We ran r²SCAN+rVV10 on AgIn5Te8 (C2) and found that its nearest-neighbour In–Te distance is 2.76 Å and its nearest-neighbour Ag–Te distance is 2.77 Å.
When Ca2Pt6GeP (Pmmn) is calculated with r2SCAN, the nearest-neighbour Pt–P distance is 2.29 Å, the nearest-neighbour Pt–Ge distance is 2.47 Å and the nearest-neighbour Ca–Pt distance is 3.06 Å.
When CuS4SnTl2 (I-4) is calculated with r²SCAN+rVV10, the nearest-neighbour Cu–S distance is 2.27 Å, the nearest-neighbour Sn–S distance is 2.42 Å and the nearest-neighbour Tl–S distance is 3.09 Å.
We ran r²SCAN+U on LiAgUBr6 (Pnn2) and found that its nearest-neighbour Li–Br distance is 2.75 Å, its nearest-neighbour U–Br distance is 2.79 Å and its nearest-neighbour Ag–Br distance is 2.84 Å.
We ran r2SCAN on Ca4ZnAl (P4/mmm) and found that its nearest-neighbour Ca–Zn distance is 3.16 Å and its nearest-neighbour Ca–Al distance is 3.22 Å.
We ran r2SCAN on MnNPaSe2 (P4/nmm) and found that its nearest-neighbour Pa–N distance is 2.28 Å and its nearest-neighbour Mn–Se distance is 2.63 Å.
When Cs5AtCl4 (I4/m) is calculated with r²SCAN+rVV10, the nearest-neighbour Cs–Cl distance is 3.38 Å and the nearest-neighbour Cs–At distance is 3.60 Å.
We ran r²SCAN+rVV10 on PSe3Te (P2_1/c) and found that its nearest-neighbour P–Se distance is 2.14 Å and its nearest-neighbour Te–Se distance is 2.60 Å.